Simulation summary

According to r2SCAN + spin-orbit coupling, Sr₂Ni₁₅Zn₂ (space group No. 166) has a magnetocrystalline anisotropy K of 1.25 MJ/m³, a MCA energy of 0.13 meV per magnetic atom, an anisotropy field B_a of 9.4 T, a magnetic hardness parameter of 3.73, a theoretical limit of the magnetic energy product (BH)_max of 22 kJ/m³ and a spin contribution to the magnetization of 0.34 T.